DFT results

ZnBa3P2O in P4/mmm
functional: MACE-MPA-0 (machine-learned potential)
cell volume V (Z = 1): 217.9 Å³
volume per atom: 31.13 Å³

BiMn2BaAs in I4mm
functional: r²SCAN
cell volume V (10 atoms): 264.8 Å³
volume per atom: 26.48 Å³

FeMoV2 in P4/mmm
functional: r²SCAN
cell volume V: 53.96 Å³
number of formula units Z: 1
volume per atom: 13.49 Å³

AlIrMo in Imma
functional: GAM
cell volume V (Z = 4): 176.5 Å³

TiWTa2O8 in Pm
functional: PW91
cell volume V (12 atoms): 138.2 Å³

BaSeBr in Immm
functional: LDA
cell volume V (Z = 4): 406.4 Å³

SnRhBaGe2 in I4mm
functional: r²SCAN+SOC
cell volume V (10 atoms): 230.1 Å³

KO3Br in P21/m
functional: SevenNet-0 (machine-learned potential)
cell volume V (10 atoms): 200.9 Å³

HfIr3Ge4 in Pm
functional: GGA-PBEsol
cell volume V (8 atoms): 130.7 Å³
volume per atom: 16.34 Å³

TlPF6 in R-3m
functional: LDA
cell volume V (hexagonal axes, Z = 3): 318.3 Å³
volume per atom: 13.26 Å³

Ta3Ti2 in I4/mmm
functional: mBEEF
cell volume V (Z = 2): 170.0 Å³

ScInZn3O6 in R3m
functional: GGA-PBEsol
cell volume V (hexagonal axes): 409.5 Å³
number of atoms in the cell: 33

HfCrN2 in R-3m
functional: r²SCAN
cell volume V (hexagonal axes): 122.4 Å³
number of formula units Z: 3

NaLaPb2O6 in P4/mmm
functional: GGA-PBEsol
cell volume V (10 atoms): 148.9 Å³

PtSi2 in Pnnm
functional: GGA-PBEsol
cell volume V: 94.52 Å³
number of atoms in the cell: 6

CuBi2AgCl8 in P2/c
functional: r²SCAN
cell volume V: 586.1 Å³
number of formula units Z: 2